At the DFT (r2SCAN) level, Rb$_{2}$SiS$_{3}$ in C2/m (temperature: 100) shows a max. principal κ$_{L}$ (100 K, BTE, r2SCAN) of 2.24 W/m·K, a r2SCAN-BTE orientationally averaged lattice thermal conductivity at 100 K in the isotopically pure limit of 1.77 W/m·K, a relative weight of four-phonon processes in the scattering of heat-conducting phonons at 100 K (r2SCAN Boltzmann transport) of 10.5 %, a thermal-conductivity-weighted median phonon mean free path at 100 K from r2SCAN BTE calculations of 34.2 nm, a BTE-calculated LTC along the a axis at 100 K using r2SCAN of 1.61 W/m·K and a lattice contribution to the thermal conductivity along b at 100 K (Boltzmann transport, r2SCAN meta-GGA) of 2.24 W/m·K.

According to DFT (r2SCAN), PtSi3As2 in P1 has a maximum Pockels coefficient r$_{max}$ of 3.16 pm/V, a max. electro-optic FOM (n³r) of 236 pm/V and a largest electro-optic n³r normalised to the permittivity along the field of 12.1 pm/V.

According to HISS, Tl2SCl6 in Immm (remark: doubtful) has a conduction-band effective mass of 0.55 m0.

At the DFT (r2SCAN) level, La$_{3}$N$_{2}$Se in P$\bar{3}$m1 shows an unscreened plasma frequency of 3.12 eV, an RMS Fermi velocity of 5.90 ×10⁵ m/s, a bulk resistivity × electron mean free path of 30.0 ×10⁻¹⁶ Ω m², a smallest intraband plasma frequency of 0.95 eV, an ω$_{p}$,max of 3.76 eV and a ρλ along the most favorable axis of 20.7 ×10⁻¹⁶ Ω m².

At the DFT (r2SCAN) level, Cs$_{4}$OsO$_{4}$ in I4/m shows a valence-band separation E$_{v1}$ − E$_{v2}$ within the VBM spin channel of 0.00 eV.

At the DFT (r2SCAN) level, YRuPtGe$_{2}$ in I$\bar{4}$m2 (remark: metallic, and in good metals electrons carry most of the heat) shows a Pugh's ratio B/G of 1.98, a longitudinal wave speed c$_{L}$ of 5.03 km/s, a shear wave velocity of 2.77 km/s, a mean sound velocity v$_{m}$ of 3.08 km/s, a Debye temperature θ$_{D}$ of 352 K and an amorphous limit of the lattice thermal conductivity of 0.87 W/m·K.

According to DFT-PBEsol, Si$_{2}$CGe in P$\bar{4}$m2 (at 10 GPa) has a mean atomic volume of 13.9 Å^3/atom.

According to DFT (r2SCAN), YMnFeGe$_{2}$ in I$\bar{4}$m2 (+0.75% biaxial strain in the (001) plane) (remark: doubtful) has a mean atomic volume of 17.5 Å^3/atom.

At the r2SCAN+U level, Fe$_{2}$PdO$_{5}$ in C2/c shows an avg. on-site spring constant k of Fe of 248 N/m, an avg. on-site spring constant k of Pd of 569 N/m and an avg. on-site spring constant k of O of 221 N/m.

According to hybrid DFT (HSE06), Ba$_{2}$CdSb$_{2}$ in Ibam has a calculated widest gap in the density of states around E$_{F}$ of 0.775 eV and a calculated energy gap between occupied and unoccupied states of 0.775 eV.

At the DFT (r2SCAN) level, Ta$_{2}$Mo$_{2}$C$_{3}$ in R$\bar{3}$m shows an E$_{form}$ of -0.43 eV per atom.

According to HSE06+D3(BJ), Zr2SnS2Se4 in P3m1 (on the lattice of Zr2TiS2Se4) has a calculated band gap E$_{g}$ of 0.37 eV.

According to hybrid DFT (HSE06), substitutional S on the O site (SO) in calcite-type MgCO$_{3}$ has a transition level ε(+1/+2) measured from the VBM of 1.25 eV, a transition level ε(+1/+2) measured down from the CBM of 5.91 eV, a transition level ε(0/+1) measured from the VBM of 1.63 eV and a transition level ε(0/+1) measured down from the CBM of 5.54 eV.

At the DFT (r2SCAN) level, Ti4TaZn3 in P4/mmm shows an average volume of titanium atoms by Bader partitioning of 12.2 Å³, an average volume of tantalum atoms by Bader partitioning of 22.8 Å³ and an average volume of zinc atoms by Bader partitioning of 19.0 Å³.

According to DFT (r2SCAN), Zr$_{5}$Sn$_{3}$C in P6$_{3}$/mcm has a resistivity–mean free path product along the worst axis of 31.7 ×10⁻¹⁶ Ω m².

At the DFT (r2SCAN) level, La$_{3}$Ag$_{5}$Al$_{6}$ in Pmmn shows a resistivity–mean free path product along the worst axis of 58.0 ×10⁻¹⁶ Ω m².

At the DFT (r2SCAN) level, Pd3B in Pnma shows a main component V$_{zz}$ of the EFG tensor at B of -0.42 ×10²¹ V/m², an asymmetry parameter η of the B EFG tensor of 0.51, a B NQCC (absolute value) of 0.408 MHz and a highest nuclear quadrupole resonance frequency of boron of 0.212 MHz.

At the DFT (r2SCAN) level, the 193Ir Mössbauer spectrum of Sc2IrPt in P4/mmm shows an Ir isomer shift relative to Ir metal of 1.41 mm/s.

At the r2SCAN+rVV10 level, a random solid solution of Cd$_{x}$Zn$_{1-x}$Se (x = 0.371) in F$\bar{4}$3m shows a mean atomic volume of 24.5 Å^3/atom.

According to DFT (r2SCAN), Sr$_{2}$CuAu$_{4}$Ge$_{3}$ in P$\bar{4}$m2 has a Sr-4d N(E$_{F}$) per eV per Sr atom of 0.34, a Cu-3d N(E$_{F}$) per eV per Cu atom of 0.083, an Au-5d N(E$_{F}$) per eV per Au atom of 0.11, a Ge-4s N(E$_{F}$) per eV per Ge atom of 0.051 and a Ge-4p N(E$_{F}$) per eV per Ge atom of 0.49.

According to PBEsol+DMFT, Nb8Re in I4/mmm (at 8 GPa) has a largest paramagnetic-state d-shell local moment at long times of 0.097 μ_B, a largest instantaneous d-shell moment m$_{inst}$ of 1.730 μ_B and a quasiparticle mass renormalisation of 1.096.

According to DFT-PBEsol, anatase TiO$_{2}$ (+0.8% uniaxial strain along [001]) has a strain energy of 0.237 meV/atom and a tension-positive uniaxial stress of 0.839 GPa.

According to DFT (r2SCAN), recoil-free γ-ray resonance absorption by tin-119 in Sc$_{6}$SnP$_{2}$S$_{3}$ in C2/m has a δ(Sn) relative to CaSnO$_{3}$ or SnO$_{2}$ of 2.02 mm/s, a Mössbauer quadrupole splitting of tin of -0.92 mm/s, a main component V$_{zz}$ of the EFG tensor at Sn of 10.8 ×10²¹ V/m² and an asymmetry parameter η of the Sn EFG tensor of 0.34.

According to DFT (r2SCAN), La$_{3}$ScAu$_{2}$ in Ibam has a La 5d PDOS per atom integrated over occupied states of 2.3, an occupied La 5d band centre relative to E$_{F}$ of -1.41 eV, a La 4f PDOS per atom integrated over occupied states of 0.1, an occupied La 4f band centre relative to E$_{F}$ of -1.59 eV, a Sc 3d PDOS per atom integrated over occupied states of 1.8 and an occupied Sc 3d band centre relative to E$_{F}$ of -1.74 eV.

At the DFT (r2SCAN) level, LaCuSnSeS$_{2}$ in Cmcm shows an energy spacing of the two uppermost valence bands of 0.00 eV.

At the DFT (LDA) level, BaSrZnMoO$_{6}$ in F$\bar{4}$3m (remark: without LO-TO splitting) shows a highest-frequency Γ mode without LO–TO splitting of 831 cm-1.

At the r2SCAN with HSE06 band edges level, substitutional Fe on the Sc site (FeSc) in rock-salt ScN (in the growth that favours it most) shows a defect formation energy of the +2 charge state for E$_{F}$ at the valence band edge of 1.39 eV, a defect formation energy of the +1 charge state for E$_{F}$ at the valence band edge of 1.45 eV, a defect formation energy of the 0 charge state for E$_{F}$ at the valence band edge of 1.57 eV and a defect formation energy of the -1 charge state for E$_{F}$ at the valence band edge of 2.62 eV.

At the DFT (r2SCAN) level, Li3VO4 in Pmn21 shows an electron polaron coupling constant α of 7.79 and an average LO phonon energy of 88 meV.

At the r2SCAN with HSE06 band edges level, Tl on Pb's site in Pb2SmAl3O8 in Pn-3m (in the growth that favours it most) (remark: further charges may be stable; The perfect crystal gains by a distortion that a defect or a carrier set off in another calculation, so it is probably unstable at 0 K, and these numbers are for the undistorted form) shows a formation energy with the Fermi level at midgap of 0.19 eV.

At the hybrid DFT (HSE06) level, NaBiAlOsO6 in R3 shows an E$_{form}$ of -1.64 eV per atom.

According to DFT (r2SCAN), LiTlNpS$_{3}$ in Cmcm has a largest on-site spin moment (sphere-integrated) of 2.94 μ_B and a relative energy of the lowest-lying non-altermagnetic spin structure (lowest altermagnet taken as zero) of -1.3 meV per magnetic atom.

At the DFT-PBEsol level, VIr$_{5}$ in Cmmm shows a mean density of states in a window of roughly ±0.2 eV centred on E$_{F}$ of 0.660 states/eV per atom.